Computed values

Compound & Symmetry & Theory & Result \\
\hline
BePdF$_6$ & P$\bar{1}$ & r²SCAN+rVV10 & net moment 0.00 μB/formula unit \\
TiTa2O6 & P42/mnm & r2SCAN & total magnetic moment 0.00 μB/formula unit \\
Li$_6$Os$_8$Rh$_7$ & P$\bar{3}$m1 & PBEsol & magnetic moment 0.00 μB/formula unit \\
CsPbBr3 & C2/m & HSEsol & magnetic moment 0.00 μB/formula unit \\